Calculated properties

With r2SCAN+rVV10, we obtain for a (112)-oriented surface of cesium telluride Cs₂Te₃ (Cmc2₁, No. 36) a surface energy γ of 0.3 J m⁻².